DFT results

| compound | symmetry | functional | result |
|---|---|---|---|
| tetragonal Fe₂NiO₄ | I4̄2d | r²SCAN | cell volume (Z = 16) 1145 Å³; volume per atom 10.22 Å³ |
| PbCdS2 | R-3m | PET-MAD-S 1.6 (machine-learned potential) | cell volume (hexagonal axes) 279.2 Å³; number of atoms in the cell 12 |
| tetragonal PtCs₃O₄ | I4/mmm | r²SCAN | cell volume (16 atoms) 368.6 Å³ |
| orthorhombic Mg₃CdO₄ | Cmmm | LDA | cell volume 160.0 Å³; number of formula units Z 2 |
| tetragonal SrBa₄Te₅ | I4/mmm | r2SCAN+rVV10 | cell volume (20 atoms) 840.6 Å³ |
| TiWSi2C4 | P3m1 | HSE06 | cell volume (Z = 1) 92.21 Å³ |
| BaHfSb2S2 | P4mm | GGA-PBE | cell volume 156.5 Å³; number of atoms in the cell 6 |
| wurtzite InAs | P6₃mc | r²SCAN | cell volume (Z = 2) 114.0 Å³ |
| orthorhombic Cu₄Sr₃Ge₄ | Immm | r²SCAN | cell volume 444.2 Å³; number of formula units Z 2 |
| hexagonal GaMgCe | P6̄2m | r²SCAN | cell volume (Z = 3) 222.8 Å³ |
| monoclinic AlSrSiN₃ | P2₁ | r2SCAN+rVV10 | cell volume (12 atoms) 145.8 Å³; volume per atom 12.15 Å³ |
| hexagonal Hg₂La | P6/mmm | PET-OMat-S (machine-learned potential) | cell volume (Z = 1) 81.21 Å³ |
| monoclinic NiSrF₅ | C2/c | r2SCAN+U | cell volume 424.8 Å³; number of atoms in the cell 28 |
| tetragonal AlTe | I4/mmm | r2SCAN+rVV10 | cell volume (Z = 4) 198.6 Å³; volume per atom 24.82 Å³ |
| orthorhombic GaAuCaSr | Amm2 | r²SCAN | cell volume 225.2 Å³; number of atoms in the cell 8 |
| trigonal SnO₂ | P3₂21 | SevenNet-l3i5 (machine-learned potential) | cell volume (Z = 3) 162.1 Å³ |
| rock-salt CsCl | - | MACE-MPA-0 (machine-learned potential) | cell volume (8 atoms) 349.7 Å³ |
| orthorhombic Ta₃Ge₂Si₄ | C222 | SevenNet-l3i5 (machine-learned potential) | cell volume 276.2 Å³; number of formula units Z 2 |
| monoclinic La₃PSeS | C2 | PET-OMAD-S (machine-learned potential) | cell volume 315.8 Å³; number of atoms in the cell 12 |
| NiAs-type NbS | P63/mmc | HSE06 | cell volume (Z = 2) 61.03 Å³ |
| LaScO3 | P21/m | r²SCAN | cell volume 159.1 Å³; number of formula units Z 2; volume per atom 15.91 Å³ |
| monoclinic Al₃CoW₄ | Cm | r²SCAN | cell volume (Z = 2) 237.2 Å³; volume per atom 14.82 Å³ |
| cubic In₅Mg₃Ni₄ | P4̄3m | PET-OMat-S (machine-learned potential) | cell volume (12 atoms) 235.1 Å³ |
| monoclinic PtSnSe₄ | P2₁/m | rev-vdW-DF2 | cell volume (12 atoms) 285.4 Å³ |
| trigonal NbNaKBr₆ | P3̄1c | r2SCAN+rVV10 | cell volume (18 atoms) 595.4 Å³ |
| tetragonal Ga₂MgO₄ | I4/mmm | GGA-PBEsol | cell volume (14 atoms) 147.9 Å³ |
| tetragonal Cr₃V₂ | I4/mmm | GGA-PBEsol | cell volume (Z = 2) 117.6 Å³ |
| orthorhombic Pt₂Y₇Se₂ | Imm2 | GGA-PBEsol | cell volume (Z = 2) 539.3 Å³ |
| rhombohedral Al₄C₃ | - | r²SCAN | cell volume (hexagonal axes, Z = 3) 240.7 Å³ |
| tetragonal Sc₄SiSe₃ | I4/mmm | r²SCAN | cell volume 327.0 Å³; number of formula units Z 2 |
| monoclinic V₂ZnCdO₇ | C2 | SevenNet-l3i5 (machine-learned potential) | cell volume (22 atoms) 301.1 Å³ |
| wurtzite CdTe | - | PET-OMat-S (machine-learned potential) | cell volume (4 atoms) 145.5 Å³; volume per atom 36.37 Å³ |